Q: What does r2SCAN+SOC give for beryllium diphosphide [#14]?
A: The undoped Seebeck coefficient (best conducting, 600 K) is 47 μV/K, the undoped Seebeck coefficient (second, 600 K) is 186 μV/K, the undoped Seebeck coefficient (second, 900 K) is 158 μV/K, the undoped Seebeck coefficient (third, 600 K) is -440 μV/K and the undoped Seebeck coefficient (third, 900 K) is -285 μV/K.

Q: What does DFT-r2SCAN give for GaCr₅ [#65]?
A: The elastic constant (C44) is 126 GPa, the elastic constant (C55) is 129 GPa and the elastic constant (C66) is 89.4 GPa.

Q: What does DFT-r2SCAN give for Zn₅Pd [#189]?
A: The bulk modulus is 118 GPa.

Task: estimate the DFT-r2SCAN result for Cu2MnHfS4 [I-42m] (at 300 K).
Answer: frequency below which heat is carried (50%) 34 cm-1 and frequency below which heat is carried (90%) 64 cm-1

Task: estimate the DFT-r2SCAN result for La2Cu2O5 [C2/c].
Answer: distance to the next valence band of its spin 0.00 eV

Task: estimate the DFT-r2SCAN result for CoFe₂ [#123].
Answer: colour CIELAB (L*) 78, colour CIELAB (a*) 0.00, colour CIELAB (b*) 1 and colour CIELAB (C*) 1

Task: estimate the DFT-r2SCAN result for HfTaAl2 [P4/mmm].
Answer: resistivity times mean free path along worst axis 9.99 ×10⁻¹⁶ Ω m²

Q: What does r2SCAN+rVV10 give for Cd₂HgS₃ [#9] (absolute temperature 300 K)?
A: The lattice thermal conductivity within one 100 nm grain (a) is 0.80 W/(m K), the lattice thermal conductivity within one 100 nm grain (b) is 0.65 W/(m K) and the lattice thermal conductivity within one 100 nm grain (c) is 0.86 W/(m K).

Task: estimate the DFT-r2SCAN result for Sr2Cu4BiSb3 [P-4m2].
Answer: field gradient Vzz (Sr) 1.94 ×10²¹ V/m², field gradient's asymmetry (Sr) 0.09, quadrupole coupling size (Sr) 14.3 MHz, highest NQR line (Sr) 2.39 MHz, field gradient Vzz (Bi) -63.8 ×10²¹ V/m² and field gradient's asymmetry (Bi) 0.00

Task: estimate the DFT-r2SCAN result for BaTi2PdAs4 [Cmcm].
Answer: formation energy -0.84 eV per atom

Q: What does DFT-HSE06 give for AgSbCl₄ [#15]?
A: The theoretical band gap is 3.43 eV.

Q: What does r2SCAN+rVV10 with HSE06 band edges give for a Cd-on-Te antisite in CdMgTe₂ [#115] (Δμ at the growth limit of lowest defect ΔH_f) (remark: further charges may be stable)?
A: The formation energy with Fermi level in mid gap is 2.60 eV.

Task: estimate the DFT-HSE06 result for AgCaPO₄ [#63].
Answer: electronic permittivity 3.07, refractive index 1.75, birefringence 0.038, reflectance below the gap 0.074 and electronic polarisability 8.75 Å³ per formula unit

Q: What does DFT-r2SCAN give for ZrCa₂O₄ [#55]?
A: The electron mass (along c) is 0.61 m_e, the electron mass (along a) is 1.2 m_e and the electron mass (along b) is 2.5 m_e.

Q: What does DFT-r2SCAN give for La3FeGa3Ge2 [P31m]?
A: The density of states within about 0.4 eV of the Fermi level is 0.453 states/eV per atom.

Task: estimate the r2SCAN with HSE06 band edges result for Nd substituting for Zn in Zn₄P₆N₁₂S [#217].
Answer: emission width at 300 K (hole capture at charge 0) 0.61 eV

Task: estimate the r2SCAN+rVV10 result for Zr (10-10)/ML GeS (remark: the sheet didn't stay whole).
Answer: unrelaxed work of separation 6.14 J/m², spacing 1.08 Å, work function of the contact 3.71 eV and change of vacuum level on adding the sheet 1.05 eV

Q: What does MACE-MPA-0 (machine-learned potential) give for NiRu₅W₂ [#38]?
A: The volume is 14.1 Å³ per atom.

Task: estimate the DFT-r2SCAN result for SnAu₂Sc₃ [#65].
Answer: field gradient Vzz (Sn) -6.58 ×10²¹ V/m² and field gradient's asymmetry (Sn) 0.92

Q: What does DFT-r2SCAN give for Mn₂CoS₄ [#12] (absolute temperature 300 K)?
A: The frequency below which heat is carried (50%) is 62 cm-1 and the frequency below which heat is carried (90%) is 209 cm-1.

Q: What does DFT-HSE06 give for Pd₄LaGe₂ [#136] (remark: doubtful: it includes the strain energy of another functional's geometry)?
A: The formation energy is -0.88 eV per atom.

Task: estimate the DFT-r2SCAN result for Ni₅CoV₂ [#55].
Answer: formation energy -0.15 eV per atom

Task: estimate the DFT-r2SCAN result for Y₆C₃Cl₅ [#12].
Answer: mean Bader charge (Y) 1.84 e, mean Bader charge (C) -2.34 e and mean Bader charge (Cl) -0.81 e

Task: estimate the HSE06+SOC result for YScO2Te [P21/m].
Answer: undoped conductivity over relaxation time (best conducting, 900 K) 8.8e-05 ×10¹⁸ per Ω m s, undoped conductivity over relaxation time (second, 900 K) 4.1e-05 ×10¹⁸ per Ω m s and undoped conductivity over relaxation time (third, 900 K) 1.7e-05 ×10¹⁸ per Ω m s